Computed values

crystal	symmetry	functional	elastic constant C44 [GPa]	polycrystalline Poisson's ratio ν (Hill average)	isotropic aggregate V_P [km s⁻¹]	transverse acoustic velocity v_T in polycrystalline form [km s⁻¹]	Debye temperature from elastic constants [K]
ZnMg₃Se₂Te₂	R3m, rhombohedral	PET-OMat-S (machine-learned potential)	13.41	0.330	3.968	1.999	216.1